DFT results

According to DFT-r2SCAN, AgZrSi₂O₇ in C2, no. 5 has an average Bader charge of Ag of 1.09 e, an average Bader charge of Zr of 2.77 e, an average Bader charge of Si of 3.33 e and an average Bader charge of O of -1.50 e.
According to r2SCAN+rVV10, LiLaCl4 in I41/a has an average Bader charge of Li of 0.91 e, an average Bader charge of La of 2.15 e and an average Bader charge of Cl of -0.76 e.
According to DFT-r2SCAN, Sc₄As₂SeS in P2/m, no. 10 has an average Bader charge of Sc of 1.65 e, an average Bader charge of As of -1.80 e, an average Bader charge of Se of -1.46 e and an average Bader charge of S of -1.54 e.
At the r2SCAN+rVV10 level, RhVSe₄ in Cm, no. 8 shows an average Bader charge of Rh of 0.23 e, an average Bader charge of V of 1.42 e and an average Bader charge of Se of -0.41 e.
According to r2SCAN+rVV10, Ag₂ZnBr₂Cl₂ in Pmn2₁, no. 31 has an average Bader charge of Ag of 0.53 e, an average Bader charge of Zn of 1.10 e, an average Bader charge of Br of -0.49 e and an average Bader charge of Cl of -0.59 e.
At the r2SCAN+rVV10 level, UTa2OS6Cl6 in P-1 shows an average Bader charge of U of 2.32 e, an average Bader charge of Ta of 2.42 e, an average Bader charge of O of -1.23 e, an average Bader charge of S of -0.40 e and an average Bader charge of Cl of -0.59 e.
At the DFT-r2SCAN level, NaCuTiS₃ in Pnma, no. 62 shows an average Bader charge of Na of 0.88 e, an average Bader charge of Cu of 0.44 e, an average Bader charge of Ti of 1.85 e and an average Bader charge of S of -1.06 e.
At the DFT-r2SCAN level, LaYZnAl in F4̄3m, no. 216 shows an average Bader charge of La of 1.08 e, an average Bader charge of Y of 1.45 e, an average Bader charge of Zn of -1.01 e and an average Bader charge of Al of -1.51 e.
According to r2SCAN+U, BaFe₄Sb₂O₁₂ in I4/m, no. 87 has an average Bader charge of Ba of 1.70 e, an average Bader charge of Fe of 1.94 e, an average Bader charge of Sb of 3.06 e and an average Bader charge of O of -1.30 e.
At the DFT-r2SCAN level, Zr₆RhN in P1̄, no. 2 shows an average Bader charge of Zr of 0.73 e, an average Bader charge of Rh of -2.44 e and an average Bader charge of N of -1.94 e.
At the DFT-r2SCAN level, orthorhombic Dy₂TiO₅ shows an average Bader charge of Dy of 2.22 e, an average Bader charge of Ti of 2.28 e and an average Bader charge of O of -1.34 e.
At the r2SCAN+rVV10 level, Tm2NCl3 in C2/m shows an average Bader charge of Tm of 2.03 e, an average Bader charge of N of -1.81 e and an average Bader charge of Cl of -0.75 e.
At the r2SCAN+rVV10 level, Ca2In3Bi3 in Pmmm shows an average Bader charge of Ca of 1.35 e, an average Bader charge of In of -0.19 e and an average Bader charge of Bi of -0.71 e.
According to r2SCAN+rVV10, C7H11N3O2S in P-1 has an average Bader charge of C of 0.48 e, an average Bader charge of H of 0.17 e, an average Bader charge of O of -1.21 e, an average Bader charge of N of -0.98 e and an average Bader charge of S of 0.13 e.
According to DFT-r2SCAN, Hf₄AuAl₃ in Pmm2, no. 25 has an average Bader charge of Hf of 1.04 e, an average Bader charge of Au of -2.33 e and an average Bader charge of Al of -0.62 e.
According to r2SCAN+rVV10, Sr2La4Bi3O2 in I4/mmm has an average Bader charge of Sr of 1.43 e, an average Bader charge of La of 1.39 e, an average Bader charge of Bi of -1.83 e and an average Bader charge of O of -1.45 e.